Calculated properties

Crystal & Symmetry & Functional & Result \\
\hline
α-sodium tetraborate & - & HSEsol & unit cell volume 581.4 Å³; number of formula units Z 4; volume per atom 11.18 Å³ \\
VCo3Ga2 & P4/mmm, no. 123 & SOGGA & cell volume V 67.98 Å³; number of formula units Z 1 \\